Calculated properties

Within r2SCAN meta-GGA, hexagonal Cu2Si (space group P-62m) is found to have a cell volume (9 atoms) of 108.4 Å³ and a volume per atom of 12.04 Å³.